We ran DFT-PBE on CdZn7S8 (P3m1) and found that its conventional cell volume (16 atoms) is 333.6 Å³.
When hexagonal TiMoSe4 (P-6m2) is calculated with rev-vdW-DF2, the conventional cell volume (6 atoms) is 126.9 Å³ and the volume per atom is 21.16 Å³.
When rhombohedral Li2TaVO6 (R-3) is calculated with CHGNet 0.3.0 (machine-learned potential), the conventional cell volume (hexagonal axes, 30 atoms) is 310.2 Å³.
We ran DFT-r2SCAN on tetragonal YZr2N3 (I4/mmm) and found that its conventional cell volume is 462.6 Å³ and its number of atoms in the cell is 36.
When monoclinic Zn2Cd4Se3Te3 (Cm) is calculated with PET-OMat-S (machine-learned potential), the conventional cell volume (24 atoms) is 738.3 Å³.
We ran DFT-r2SCAN on cubic TbRhBi (F-43m) and found that its conventional cell volume (12 atoms) is 292.0 Å³ and its volume per atom is 24.33 Å³.
We ran DFT-PBEsol on monoclinic MnPd2Ni6 (C2/m) and found that its conventional cell volume (Z = 2) is 209.7 Å³.
We ran DFT-PBEsol on fluorite CdF2 (Fm-3m) and found that its conventional cell volume is 156.1 Å³ and its number of atoms in the cell is 12.
When CuPt-ordered Ga2PAs (R3m) is calculated with MACE-MPA-0 (machine-learned potential), the conventional cell volume (hexagonal axes) is 266.5 Å³, the number of atoms in the cell is 12 and the volume per atom is 22.20 Å³.
We ran DFT-PBE on monoclinic BaCaZr2O6 (Pm) and found that its conventional cell volume is 148.6 Å³ and its number of formula units Z is 1.
We ran DFT-r2SCAN on cubic Ca7Y (Fm-3m) and found that its conventional cell volume is 1328 Å³ and its number of formula units Z is 4.
We ran r2SCAN+U on trigonal PbCdNiF6 (P-31c) and found that its conventional cell volume is 277.6 Å³ and its number of atoms in the cell is 18.
When Mg2NCl (I-42d) is calculated with DFT-r2SCAN, the conventional cell volume is 282.2 Å³, the number of formula units Z is 4 and the volume per atom is 17.64 Å³.
When orthorhombic Ti2WGe6 (C222) is calculated with PET-OMAD-S (machine-learned potential), the conventional cell volume (18 atoms) is 273.6 Å³ and the volume per atom is 15.20 Å³.
We ran DFT-r2SCAN on rhombohedral BaPdF6 (R-3) and found that its conventional cell volume (hexagonal axes) is 337.2 Å³, its number of atoms in the cell is 24 and its volume per atom is 14.05 Å³.
We ran DFT-HSE06 on monoclinic Y2Ge2O7 (C2/m) and found that its conventional cell volume is 309.8 Å³, its number of atoms in the cell is 22 and its volume per atom is 14.08 Å³.